Formula & Space group & System & Functional & Remark & Result \\
\hline
NbRu₂Be(110) slab & #225 & - & DFT (r2SCAN) & - & surface energy per unit area 2.5 J/m2 \\
NaHoWO₄(SeO₄) & #82 & - & DFT (r2SCAN) & - & formation energy -2.2 eV per atom \\
Sn₅O₂(PO₄)₂ & #2 & mobile electrons & HSE06 + SOC & - & thermoelectric power at 900 K and a carrier density of 1e+18 cm⁻³ -616 μV/K; thermoelectric power at 900 K and a carrier density of 1e+19 cm⁻³ -418 μV/K; thermoelectric power at 900 K and a carrier density of 1e+20 cm⁻³ -224 μV/K; thermoelectric power at 900 K and a carrier density of 1e+21 cm⁻³ -70 μV/K \\
1L-phosphorene/1L-SnS₂ & - & - & r2SCAN+rVV10 with HSE06 band edges & unreliable, as it has next to no gap; this method failed a lab check: barrier for holes & VBM of SnS₂ relative to phosphorene -1.84 eV \\
Fe₂ZnSi & #123 & ε_[001] = +4.5%, uniaxial & LDA (VWN) & - & DOS near E_F (about ±0.2 eV) 1.011 states/eV per atom; average Fermi velocity 2.657 10⁵ m/s; spin polarization near the Fermi level -57.92 %; maximum local spin moment 0.710 Bohr magnetons \\
HfZr2N3 & P-6m2 & - & hybrid DFT (HSE06) & - & formation energy -1.8 eV per atom \\
CaCo₂BP & #107 & - & DFT (r2SCAN) & - & real part ε_1 of the complex permittivity for 633 nm light 0.73; imaginary part of the dielectric constant at a wavelength of 633 nm 19 \\
K₂LiCoF₆ & #71 & - & r2SCAN+U & - & elastic modulus c44 40.3 GPa; elastic modulus c55 37.8 GPa; elastic modulus c66 7.7 GPa \\
antiperovskite Y₃TlC & - & - & DFT (r2SCAN) & - & modulus of rigidity (G) 70.6 GPa; Young's modulus of elasticity 165 GPa; Poisson's coefficient ν 0.17; density ρ 6.78 g/cc; bulk modulus 83.2 GPa; universal anisotropy index A^U 0.02 \\
NbNiIn & #107 & - & DFT (r2SCAN) & - & formation energy -0.1 eV per atom \\
ScMoO4 & Pbcn & - & r2SCAN+U & - & Sc rms displacement from equilibrium along a, ⟨u_a²⟩^(1/2), at 298 K 0.076 angstrom; RMS atomic displacement (Sc, b axis, 298 K) 0.077 angstrom; √⟨u_c²⟩ of Sc at 298 K 0.068 angstrom; Mo rms displacement from equilibrium along a, ⟨u_a²⟩^(1/2), at 298 K 0.056 angstrom; RMS atomic displacement (Mo, b axis, 298 K) 0.056 angstrom; √⟨u_c²⟩ of Mo at 298 K 0.057 angstrom \\
Y₂FeRh₄B₄ & #69 & - & DFT (r2SCAN) & - & yttrium 4d occupation number per atom 1.9; occupied Y 4d band centre relative to E_F -3.11 eV; iron 3d occupation number per atom 6.9; occupied Fe 3d band centre relative to E_F -1.74 eV; rhodium 4d occupation number per atom 8.2; occupied Rh 4d band centre relative to E_F -3.57 eV \\